At the DFT (r2SCAN) level, Mg$_6$AgAu$_3$ [P2$_1$/m, #11] shows a states at the Fermi level of 0.29 per eV per atom.
At the hybrid DFT (HSE06) level, Ba$_2$NdRuO$_6$ [Fm$\bar{3}$m, #225] (remark: 4f levels left out) shows a theoretical band gap of 2.2 eV.
According to hybrid DFT (HSE06), lithium at the strontium position in SrSc$_2$F$_8$ [C2/m, #12] (remark: further charges may be stable) has a transition level above valence band (0/-1) of 1.22 eV and a transition level below conduction band (0/-1) of 6.88 eV.
At the DFT (r2SCAN) level, Zn$_2$Al$_5$ [C2/c, #15] shows a states at the Fermi level per eV per atom of its element (Zn 3d) of 0.015 and a states at the Fermi level per eV per atom of its element (Al 3p) of 0.28.
At the r²SCAN+rVV10 level, Ag$_2$CuSiTe$_4$ [I$\bar{4}$, #82] shows an energy of formation of -0.1 eV per atom.
According to hybrid DFT (HSE06), barium at the potassium position in K$_4$BeP$_2$ [R$\bar{3}$m, #166] (Wyck. 6c, x/a = 0, y/b = 0, z/c = 0.21) (remark: further charges may be stable) has a transition level above valence band (+1/0) of 1.81 eV and a transition level below conduction band (+1/0) of 0.08 eV.
According to r²SCAN+rVV10, ZrSe$_2$S [P2$_1$/m, #11] has an elastic constant (C46) of 0.5 GPa.
At the SG4 level, Ir₂ScTa [No. 6] shows a volume of 16 Å³ per atom.